HISS run on MgIrGa [I4mm] finished: computed energy gap = 0.00 eV
N12 run on NbZr2SiC4 [P3m1], on the lattice of NbTi2SiC4 finished: computed energy gap = 0.00 eV
r2SCAN+rVV10 run on C8H20I4N4Zn [P-1] finished: computed energy gap = 2.25 eV
DFT-HSE06 run on Na2ZnSnSe4 [I-42m], at 1 GPa finished: computed energy gap = 2.47 eV